DFT results

Task: estimate the MACE-MPA-0 (machine-learned potential) result for AlIn3 (Pm-3m).
Answer: unit-cell volume 98.39 Å³ and number of formula units Z 1

Task: estimate the r2SCAN+U result for the sodium cobalt platinum oxide Na2CoPt2O6 (C2/m, monoclinic).
Answer: unit-cell volume (22 atoms) 263.8 Å³

Q: What does r2SCAN meta-GGA give for U2ThSe3S3 (P-62m, hexagonal)?
A: The unit-cell volume is 204.8 Å³ and the number of formula units Z is 1.

Q: What does HSE06 hybrid DFT give for SnAgAuBaGe (C2, monoclinic)?
A: The unit-cell volume (Z = 2) is 248.1 Å³.

Task: estimate the r2SCAN+rVV10 result for LiMgSb (P63mc).
Answer: unit-cell volume 144.2 Å³ and number of formula units Z 2

Task: estimate the PET-OMAD-S+D3(BJ) (machine-learned potential) result for gold(III) chloride (P2_1/c, monoclinic).
Answer: unit-cell volume (16 atoms) 380.0 Å³

Q: What does r2SCAN+U give for the barium chromium oxide BaCr2O4 (Pmmn, orthorhombic)?
A: The unit-cell volume (Z = 4) is 377.4 Å³.

Q: What does DFT (PBEsol) give for the rubidium potassium carbide RbKC2 (Pmmn, orthorhombic)?
A: The unit-cell volume is 200.4 Å³ and the number of formula units Z is 2.

Q: What does r2SCAN meta-GGA give for Zr2BN (Cmcm)?
A: The unit-cell volume is 206.1 Å³ and the number of formula units Z is 4.

Q: What does r2SCAN+rVV10 give for the lithium tin iodide Li2SnI6 (P-31m, trigonal)?
A: The unit-cell volume is 311.1 Å³ and the number of atoms in the cell is 9.

Q: What does DFT-LDA give for hcp Sr (P63/mmc)?
A: The unit-cell volume is 92.24 Å³, the number of atoms in the cell is 2 and the volume per atom is 46.12 Å³.

Task: estimate the r2SCAN+rVV10 result for Mo2V2LiNaO12 (P-1, triclinic).
Answer: unit-cell volume 215.1 Å³, number of formula units Z 1 and volume per atom 11.95 Å³

Q: What does r2SCAN+U give for the rubidium cobalt gold oxide Rb2CoAuO4 (Amm2, orthorhombic)?
A: The unit-cell volume (Z = 2) is 330.9 Å³ and the volume per atom is 20.68 Å³.

Q: What does PET-OMat-S+D3(BJ) (machine-learned potential) give for AgGaP2Se2S4 (P1)?
A: The unit-cell volume is 213.4 Å³ and the number of formula units Z is 1.

Task: estimate the r2SCAN+D3(BJ) result for the cesium zinc arsenide CsZnAs (P6_3/mmc, hexagonal).
Answer: unit-cell volume 180.5 Å³, number of atoms in the cell 6 and volume per atom 30.08 Å³

Q: What does r2SCAN meta-GGA give for PdKRbBr3Cl (Pm, monoclinic)?
A: The unit-cell volume is 241.5 Å³, the number of atoms in the cell is 7 and the volume per atom is 34.49 Å³.

Task: estimate the DFT (PBEsol) result for cubic cesium hafnium bromide.
Answer: unit-cell volume 1254 Å³, number of formula units Z 4 and volume per atom 34.85 Å³

Task: estimate the DFT (PBEsol) result for erbium tantalate (I-4m2, tetragonal).
Answer: unit-cell volume (Z = 2) 173.5 Å³

Q: What does DFT-LDA give for Ga5SbAs2Se3 (Pmm2)?
A: The unit-cell volume (Z = 1) is 266.5 Å³.

Q: What does r2SCAN meta-GGA give for sodium bismuth tungstate (P-1, triclinic)?
A: The unit-cell volume (24 atoms) is 321.8 Å³.

Q: What does MACE-MPA-0 (machine-learned potential) give for the magnesium cadmium zinc selenide MgCdZn2Se4 (Cm, monoclinic)?
A: The unit-cell volume is 418.9 Å³ and the number of atoms in the cell is 16.

Q: What does SevenNet-0 (machine-learned potential) give for Ag3TeSe3F (R3m, rhombohedral)?
A: The unit-cell volume (hexagonal axes, Z = 3) is 644.8 Å³.

Task: estimate the r2SCAN+rVV10 result for the cobalt manganese selenide Co3MnSe4 (P4/nmm, tetragonal).
Answer: unit-cell volume 908.2 Å³ and number of atoms in the cell 48

Q: What does r2SCAN+rVV10 give for C12H18O4 (Cc, monoclinic)?
A: The unit-cell volume (136 atoms) is 1107 Å³.